Compound & Symmetry & Functional & Constant-volume heat capacity (Cv, 50 K) [J/(mol K)] & Constant-volume heat capacity (Cv, 100 K) [J/(mol K)] & Constant-volume heat capacity (Cv, 200 K) [J/(mol K)] & Constant-volume heat capacity (Cv, 298 K) [J/(mol K)] & Constant-volume heat capacity (Cv, 600 K) [J/(mol K)] & Constant-volume heat capacity (Cv, 1000 K) [J/(mol K)] & experiment \\
\hline
η-manganese(II) nitride (Mn3N2) & I4/mmm, tetragonal & DFT-r2SCAN & 12.5 & 43.5 & 83.5 & 101.5 & 118.0 & 122.0 & heat capacity = 29.1 cal/(mol K) (293 K) \\
Ba2 Bi2 Mn2 O1 & P63/mmc, hexagonal & r²SCAN+rVV10 & 79.1 & 126.7 & 156.1 & 165.2 & 172.2 & 173.6 & - \\
γ-boron (B) & - & DFT-r2SCAN & 0.1 & 1.1 & 5.9 & 11.1 & 19.7 & 22.8 & B (beta, R-3m): heat capacity = 2.646 cal/(mol K) (298 K) \\
C1 Ru3 Sc1 & Pm-3m, cubic & DFT-r2SCAN & 19.0 & 59.5 & 92.5 & 105.5 & 119.0 & 122.5 & - \\
MgZn7O8 & P3m1 & DFT-r2SCAN & 58 & 138 & 253 & 315 & 374 & 390 & - \\
Y6WO12 & R-3 & DFT-r2SCAN & 53 & 154 & 300 & 372 & 443 & 462 & - \\
barium magnesium pyrophosphate (BaMgP2O7) & P21/c, monoclinic & DFT-r2SCAN & 34 & 80 & 143 & 182 & 238 & 258 & - \\
BaMn(SeO4)2 & R-3 & r²SCAN+U & 58 & 118 & 186 & 224 & 272 & 289 & - \\
Cr1 O7 P2 Zn1 & P-1, triclinic & r²SCAN+U & 29 & 76 & 142 & 180 & 238 & 258 & - \\
Al3 Zr4 & P6/mmm, hexagonal & DFT-r2SCAN & 30.8 & 93.8 & 144.9 & 160.3 & 170.8 & 172.9 & - \\
Br6 Ce1 Li2 & P-31m, trigonal & r²SCAN+rVV10 & 104.4 & 167.4 & 206.1 & 216.0 & 222.3 & 224.1 & - \\
Ruddlesden-Popper distrontium iridium tetroxide (Sr2IrO4) & - & DFT-r2SCAN & 33.6 & 77.0 & 124.6 & 146.3 & 165.9 & 171.5 & - \\
Ag2 F8 Pd1 Ru1 & P-1, triclinic & DFT-r2SCAN & 84 & 152 & 226 & 258 & 287 & 295 & - \\
Ba1 Ni1 O8 S2 & C2/m, monoclinic & r²SCAN+U & 44 & 97 & 158 & 198 & 258 & 282 & - \\
Au2 Pr1 Si2 & I4/mmm, tetragonal & DFT-r2SCAN & 51.0 & 82.5 & 108.5 & 116.5 & 122.5 & 124.0 & - \\
Ge1 Nd1 Sc1 & I4/mmm, tetragonal & DFT-r2SCAN & 27.3 & 54.3 & 68.4 & 72.0 & 74.1 & 74.7 & - \\
Y(CH3ON)2(HCO2)3 & C2 & DFT-r2SCAN & 72 & 168 & 250 & 300 & 418 & 503 & - \\
Ni1 O4 Sc1 Zn1 & C2/c, monoclinic & r²SCAN+U & 14.0 & 46.9 & 102.9 & 133.0 & 162.4 & 170.1 & - \\
Bi2 Fe1 O6 Zn1 & R3, rhombohedral & r²SCAN+U & 44 & 102 & 178 & 210 & 238 & 245 & - \\
Cd2As3I & C2/c & r²SCAN+rVV10 & 69.0 & 109.8 & 136.2 & 143.4 & 148.2 & 148.8 & - \\
Ba1 Na1 O9 P3 & P212121, orthorhombic & DFT-r2SCAN & 50 & 108 & 182 & 230 & 300 & 329 & - \\
Ca1 Ga2 O7 Sb2 & R32, rhombohedral & DFT-r2SCAN & 56 & 119 & 192 & 233 & 277 & 292 & - \\
hexagonal close-packed nickel (Ni) & - & DFT-r2SCAN & 4.1 & 13.7 & 21.1 & 23.1 & 24.5 & 24.8 & Ni (Fm-3m): heat capacity = 27 J/(mol K) (electroformed) \\
F8 In2 Zn3 & C2/m, monoclinic & r²SCAN+rVV10 & 83 & 165 & 256 & 290 & 315 & 321 & - \\
Li4RuH6 & R-3c & DFT-r2SCAN & 16 & 52 & 108 & 147 & 212 & 244 & - \\
Mg1 Sb2 Te4 & R-3m, rhombohedral & r²SCAN+rVV10 & 93.8 & 143.5 & 165.2 & 170.1 & 173.6 & 174.3 & - \\
Ag1 Cu2 P1 S4 & I-42m, tetragonal & DFT-r2SCAN & 57.6 & 106.4 & 158.4 & 177.6 & 193.6 & 197.6 & - \\
BaPtAs & P213 & r²SCAN+rVV10 & 36.9 & 57.9 & 69.6 & 72.3 & 74.1 & 74.7 & - \\
Sc4Te5Se & C2/m & r²SCAN+rVV10 & 100 & 181 & 228 & 239 & 247 & 248 & - \\
Al2 Ge2 Y1 & P-3m1, trigonal & DFT-r2SCAN & 30.0 & 70.5 & 105.0 & 115.0 & 122.0 & 124.0 & - \\
F5 Pd1 Y1 & P-1, triclinic & DFT-r2SCAN & 42.7 & 84.7 & 129.5 & 149.8 & 167.3 & 172.2 & - \\
La2MnO6 & C2/c & r²SCAN+U & 36.9 & 88.2 & 148.5 & 176.4 & 207.9 & 217.8 & - \\